Calculated properties

triclinic Na₆IrO₆(O₂) in P1̄, triclinic by DFT (r2SCAN) → net magnetic moment 1.00 μB per formula unit
trigonal BeZrN₂ in P3m1, trigonal by DFT (r2SCAN) → net magnetic moment 0.00 μB per formula unit
monoclinic PdGa₂O₅ in C2/c, monoclinic by r2SCAN+rVV10 → net magnetic moment 0.00 μB per formula unit
tetragonal GdErV₂O₈ in I4̄m2, tetragonal by hybrid DFT (HSE06) (remark: another spin order may be lower) → net magnetic moment 10.00 μB per formula unit
orthorhombic MgGa₂Ge₂O₈ in Cmce, orthorhombic by hybrid DFT (HSE06) → net magnetic moment 0.00 μB per formula unit
SrSn2NiF8 in P2/m by DFT (r2SCAN) (remark: another spin order may be lower) → net magnetic moment 2.00 μB per formula unit
orthorhombic Y₂TiO₅ by hybrid DFT (HSE06) → net magnetic moment 0.00 μB per formula unit
orthorhombic Mn₅SbAs₄ in Immm, orthorhombic by hybrid DFT (HSE06) (remark: another spin order may be lower) → net magnetic moment 20.22 μB per formula unit
La2(CN2)NCl in Cmmm by r2SCAN+rVV10 → net magnetic moment 0.00 μB per formula unit
tetragonal K₃AsO₄ in I4̄2m, tetragonal by hybrid DFT (HSE06) → net magnetic moment 0.00 μB per formula unit
trigonal Cr₂WSe₅ in P3̄, trigonal by r2SCAN+rVV10 (remark: the magnetic order is undecided) → net magnetic moment 6.02 μB per formula unit
tetragonal LaCuSi in I4₁md, tetragonal by DFT (r2SCAN) → net magnetic moment 0.00 μB per formula unit
orthorhombic Lu₂USc₂Pt₅ in Cmcm, orthorhombic by DFT (r2SCAN) → net magnetic moment 0.00 μB per formula unit
tetragonal FeTaO₄ in I4̄m2, tetragonal by DFT (r2SCAN) → net magnetic moment 0.00 μB per formula unit
orthorhombic LiBiO₃ in Pnna, orthorhombic by r2SCAN+U → net magnetic moment 0.00 μB per formula unit
AgMnO4 in I41/a by DFT (r2SCAN) → net magnetic moment 0.00 μB per formula unit
tetragonal Hf₂Pt₃Zn in P4mm, tetragonal by DFT (r2SCAN) → net magnetic moment 0.00 μB per formula unit
triclinic GdCuMg₂(BF₄)₈ in P1̄, triclinic by r2SCAN+rVV10 (remark: the magnetic order is undecided) → net magnetic moment 7.00 μB per formula unit
OsPt6Ni in P4/mmm by HISS (remark: another spin order may be lower) → net magnetic moment 6.28 μB per formula unit
cubic BaBe₁₂B in Fm3̄c, cubic by DFT (r2SCAN) → net magnetic moment 0.00 μB per formula unit
La6Zn5 in Immm by DFT (r2SCAN) → net magnetic moment 0.00 μB per formula unit
orthorhombic Cr₃NiB₃ in Cmcm, orthorhombic by DFT (r2SCAN) → net magnetic moment 0.00 μB per formula unit
Zr2CuH2 in I4/mmm by r2SCAN+D3 → net magnetic moment 0.00 μB per formula unit
orthorhombic Co₃Cu₃Sn₂ in Pmm2, orthorhombic by r2SCAN+rVV10 (remark: another spin order may be lower) → net magnetic moment 4.34 μB per formula unit